DFT (r2SCAN) predicts that Pt₂Li₃P (space group #141) has a resistivity times mean free path along worst axis of 30.9 ×10⁻¹⁶ Ω m².
DFT (r2SCAN) gives SnPt₆Fe (space group #123) a resistivity times mean free path along worst axis of 21.6 ×10⁻¹⁶ Ω m².
DFT (r2SCAN) gives InSc₆As₂Se₃ (space group #12) a resistivity times mean free path along worst axis of 30.8 ×10⁻¹⁶ Ω m².
DFT (r2SCAN) predicts that InTaRh₂ (space group #123) has a resistivity times mean free path along worst axis of 10.8 ×10⁻¹⁶ Ω m².
DFT (r2SCAN) gives IrYb₂Ge₂ (space group #12) a resistivity times mean free path along worst axis of 46.4 ×10⁻¹⁶ Ω m² and a spin polarisation of current of 65 %.
DFT (r2SCAN) gives Ni₄VNb₄P₄ (space group #87) a resistivity times mean free path along worst axis of 23.5 ×10⁻¹⁶ Ω m².
DFT (r2SCAN) predicts that In₂Zn₉Y (space group #166) has a resistivity times mean free path along worst axis of 20.6 ×10⁻¹⁶ Ω m².
DFT (r2SCAN) gives Ag₁₃Mg₃ (space group #99) a resistivity times mean free path along worst axis of 14.0 ×10⁻¹⁶ Ω m².
DFT (r2SCAN) gives AgHfB (space group #63) a resistivity times mean free path along worst axis of 60.3 ×10⁻¹⁶ Ω m².
DFT (r2SCAN) gives Sr2PdAl7 (space group P-4m2) a resistivity times mean free path along worst axis of 36.5 ×10⁻¹⁶ Ω m².
DFT (r2SCAN) gives Cu₃Mg₂Ca (space group #194) a resistivity times mean free path along worst axis of 14.0 ×10⁻¹⁶ Ω m².
DFT (r2SCAN) predicts that HfTi3Zn2 (space group P4mm) has a resistivity times mean free path along worst axis of 17.8 ×10⁻¹⁶ Ω m².
DFT (r2SCAN) gives HfPdAg (space group Cmcm) a resistivity times mean free path along worst axis of 20.4 ×10⁻¹⁶ Ω m².
DFT (r2SCAN) gives Ga₃Zn₄Ag (space group #12) a resistivity times mean free path along worst axis of 11.2 ×10⁻¹⁶ Ω m².
DFT (r2SCAN) predicts that Ta6O (space group C2/m) has a resistivity times mean free path along worst axis of 23.5 ×10⁻¹⁶ Ω m².
DFT (r2SCAN) gives Mo₄V₇Nb (space group #2) a resistivity times mean free path along worst axis of 9.85 ×10⁻¹⁶ Ω m².
DFT (r2SCAN) predicts that Zr3Ir2CuZnAl2 (space group Amm2) has a resistivity times mean free path along worst axis of 59.9 ×10⁻¹⁶ Ω m².
DFT (r2SCAN) gives Sr2Au6Ga3 (space group R-3c) a resistivity times mean free path along worst axis of 33.2 ×10⁻¹⁶ Ω m².
DFT (r2SCAN) predicts that Hf₇B₆CN₂ (space group #65) has a resistivity times mean free path along worst axis of 65.2 ×10⁻¹⁶ Ω m².
DFT (r2SCAN) gives Pd₃Ba₅ (space group #12) a resistivity times mean free path along worst axis of 49.0 ×10⁻¹⁶ Ω m².
DFT (r2SCAN) gives AlRu₅Sc₄ (space group #123) a resistivity times mean free path along worst axis of 12.5 ×10⁻¹⁶ Ω m² and a spin polarisation of current of 2 %.
DFT (r2SCAN) gives La2NiPd4As3 (space group P-4m2) a resistivity times mean free path along worst axis of 69.9 ×10⁻¹⁶ Ω m².
DFT (r2SCAN) predicts that Sr2Rh6P5 (space group I4/mmm) has a resistivity times mean free path along worst axis of 33.0 ×10⁻¹⁶ Ω m².
DFT (r2SCAN) gives AlYLaGe (space group #38) a resistivity times mean free path along worst axis of 41.6 ×10⁻¹⁶ Ω m² and a spin polarisation of current of 38 %.
DFT (r2SCAN) gives YRb₂Te₃O₁₂ (space group #166) a resistivity times mean free path along worst axis of 110 ×10⁻¹⁶ Ω m² and a spin polarisation of current of -100 %.
DFT (r2SCAN) predicts that Ga₄Pt₃NiCa₂ (space group #115) has a resistivity times mean free path along worst axis of 27.6 ×10⁻¹⁶ Ω m² and a spin polarisation of current of 10 %.
DFT (r2SCAN) predicts that Pt₃FeSc₂Si₄ (space group #115) has a resistivity times mean free path along worst axis of 41.5 ×10⁻¹⁶ Ω m².
DFT (r2SCAN) gives Pt₉HfY₂ (space group #123) a resistivity times mean free path along worst axis of 18.3 ×10⁻¹⁶ Ω m².
DFT (r2SCAN) predicts that V₈NbZr₃ (space group #160) has a resistivity times mean free path along worst axis of 17.6 ×10⁻¹⁶ Ω m² and a spin polarisation of current of 35 %.
DFT (r2SCAN) gives Y3FeAl3Sn2 (space group P-62m) a resistivity times mean free path along worst axis of 508 ×10⁻¹⁶ Ω m².
r2SCAN+rVV10 predicts that Nb2Te3S (space group P3m1) has a resistivity times mean free path along worst axis of 461 ×10⁻¹⁶ Ω m² and a spin polarisation of current of 17 %.
DFT (r2SCAN) predicts that Sc₃Y₂S₆ (space group #12) has a resistivity times mean free path along worst axis of 19.9 ×10⁻¹⁶ Ω m².